Calculated properties

Within DFT (PBEsol), IrCo (space group Pnma, orthorhombic) is found to have a magnetic moment per atom of 0.6 μB/atom. Ta3V3Sn2 (space group R32, rhombohedral) was studied in r2SCAN meta-GGA, where its average Bader volume of Ta equals 18.2 Å3, its average Bader volume of V equals 12.6 Å3 and its average Bader volume of Sn equals 21.8 Å3. Within OFR2, V2Pd3 (space group I4/mmm) (remark: doubtful: it includes the strain energy of another functional's geometry) is found to have a heat of formation of -0.2 eV atom⁻¹. La2Ni4Ge3Sb (space group P4mm, tetragonal) was studied in r2SCAN meta-GGA, where its DOS at EF with SOC equals 0.68 per eV per atom. Zr2Ti4GeAs2 (space group Amm2) (at 4.5 GPa) was studied in LDA (VWN), where its computed band-gap energy equals 0.0 eV. Within r2SCAN+rVV10, cubic BP(100)/h-YInO3(10-10) is found to have a smallest cross-interface atomic separation of 1.36 Å and an interface dipole (ID) of 1.97 eV. Within r2SCAN+rVV10 with HSE06 band edges, rhombohedral KTbS2(10-11) grown on cubic Si(100) (remark: 4f levels left out) is found to have a ΔEv (KTbS2 relative to Si) of -1.76 eV and a ΔEc (KTbS2 relative to Si) of 0.268 eV. In experiments on unstrained Cu2ZnSnSe4 (I-4), the thermal conductivity is 3.2 W/(m K). Within r2SCAN meta-GGA, kesterite-type Cu2ZnSnSe4 (-3% [001] uniaxial strain) is found to have a lowest q = 0 optical phonon frequency ν_opt (minus sign if imaginary) of 58.93 cm⁻¹, a lattice thermal conductivity (κxx + κyy + κzz)/3 at 300 K of 6.870 W/m·K, a phonon thermal conductivity κph in the plane normal to c at 300 K of 6.819 W/m·K, a lattice thermal conductivity in the c direction at 300 K of 6.973 W/m·K and an isotopically pure lattice thermal conductivity κ_pure at 300 K, averaged over x, y and z of 6.939 W/m·K. InGaTe (space group P3m1, trigonal) was studied in r2SCAN+rVV10, where its shear modulus equals 21.2 GPa, its elastic modulus (E) equals 53.1 GPa, its negative ratio of transverse to axial strain equals 0.25, its theoretical density equals 6.45 g/cc, its bulk modulus B equals 34.3 GPa and its elastic anisotropy (universal index) equals 2.6. Within r2SCAN+rVV10, CuC10N2H8I2Cl2 (space group P-1) is found to have a heat of formation of -0.1 eV atom⁻¹. Within r2SCAN with HSE06 band edges, the Sc_Mg defect in rutile MgF2 (space group P42/mnm, tetragonal) is found to have an E(1+/0) - E_VBM of 7.72 eV and an E_CBM - E(1+/0) of 1.75 eV. cubic ScPdSb(110)/orthorhombic La2TiO5(001) was studied in r2SCAN+rVV10, where its work of interfacial separation equals 1.42 J m-2, its smallest cross-interface atomic separation equals 2.01 Å and its interface dipole (ID) equals 1.86 eV. Within r2SCAN+rVV10 shifted to the HSE06 gap, HfZrN2I2 (space group Pmm2, orthorhombic) is found to have a na(589 nm) of 2.77, a refractive index nb at 589 nm of 2.50 and a real part of the refractive index for E ∥ c at 589 nm of 2.41. fcc Cu(111)/tetragonal NbP(103) was studied in r2SCAN+rVV10, where its work of interfacial separation equals 2.93 J m-2, its smallest cross-interface atomic separation equals 2.22 Å and its ΔΦ (Cu relative to NbP) equals -0.0743 eV. Within GW (G0W0 from HSE06), ScAlO3 (space group Pmc21, orthorhombic) (same cell size and shape as YAlO3) is found to have a computed band-gap energy of 6.2 eV. Within SOGGA, MoAl4 (space group I4/m, tetragonal) (remark: doubtful: the cell is unstable against strain in DFT) is found to have an elastic constant C11 of 132.7 GPa, an elastic constant C12 of 169.8 GPa, an elastic constant C13 of 95.91 GPa, an elastic constant C33 of 206.6 GPa and an elastic constant C44 of 57.13 GPa. CuZn(110)/monolayer MoSSe (S side down) was studied in r2SCAN+rVV10, where its unrelaxed separation energy per unit area equals 0.669 J m-2. The Ge_Ga defect in ScGaAl (space group P-6m2, hexagonal) (substitution level 1/12) was studied in DFT (PBEsol), where its N(E) within ~0.4 eV of EF equals 0.364 states/eV per atom. Within DFT (PBEsol), a (10-10) slab of V4SiN3 (space group P63/mmc, hexagonal) is found to have an E_surf of 1.3 J m-2. Within r2SCAN meta-GGA, IrIn2Sn (space group Cmcm) is found to have an average Bader volume of Ir of 23.4 Å3, an average Bader volume of In of 19.9 Å3 and an average Bader volume of Sn of 21.5 Å3. The Y_i defect in orthorhombic Y2W3O12 (at the chemical potential limit most favorable to the defect) was studied in r2SCAN with HSE06 band edges (remark: further charges may be stable), where its defect formation enthalpy with the Fermi energy at midgap equals 2.39 eV. Mn7Sn(PO4)12 (space group P1, triclinic) was studied in HSE06 hybrid DFT, where its computed band-gap energy equals 0.4 eV. Within r2SCAN meta-GGA, TlGa4AlP6 (space group P3m1, trigonal) (remark: doubtful) is found to have a one-third of the trace of the high-frequency dielectric tensor of 9.806 and a polarization-averaged long-wavelength refractive index of 3.131. A (101) slab of Ti2Ge (space group I4/mcm, tetragonal) was studied in r2SCAN meta-GGA, where its vacuum work function equals 3.6 eV. The (Li_Ga–Mg_Ga) defect complex in wurtzite GaN was studied in r2SCAN meta-GGA (remark: the host may rearrange around Li_Ga–Mg_Ga(0)), where its E(0/1-) - E_VBM equals 0.15 eV. Within r2SCAN+rVV10, C11H11N3O (space group P-1, triclinic) is found to have an energy above the hull (EAH) of 191 meV atom⁻¹, a crystal binding energy relative to isolated atoms of 5.02 eV atom⁻¹ and a theoretical density of 1.40 g/cc. Within r2SCAN+rVV10, Zr2SiAsSe2 (space group P-4m2, tetragonal) is found to have a CIELAB lightness L* of 71, a CIELAB red-green coordinate a* of 0.00, a yellowness (b*) of -2 and a CIELAB chroma C* of 2. Within r2SCAN + spin-orbit coupling, PdSO4 (space group C2/c) (remark: The undoped crystal's own electrons and holes change the coefficient by 10 μV/K or more up to 10¹⁸ per cm³ at 900 K, and the second set's often at heavier doping and lower temperature too. Those values hang on the gap, and on giving electrons and holes the same relaxation time. r2SCAN usually makes a gap too narrow. HSE06 gives these bands a gap of 3.15 eV; The holes are so heavy that they may hop rather than move in bands, which the calculation assumes) is found to have an intrinsic thermopower at 900 K of -262 uV/K. Within r2SCAN meta-GGA, MnRu3 (space group P63/mmc, hexagonal) is found to have a heat of formation of 0.0 eV atom⁻¹. Within DFT-LDA, the (010) surface of TiSi (space group Cmcm) (18.6 Å film) is found to have a N(E) within ~0.2 eV of EF of 0.727 states/eV per atom. A (0001) slab of DyPdZn (space group P-62m, hexagonal) (top layer Pd2Zn3, then Dy3Pd) was studied in r2SCAN meta-GGA, where its vacuum work function equals 4.1 eV. Ca3Ni6PdB2 (space group R-3m, rhombohedral) was studied in r2SCAN meta-GGA, where its a-axis resistivity at 300 K equals 28 uOhm cm and its resistivity ρc at T = 300 K equals 11 uOhm cm.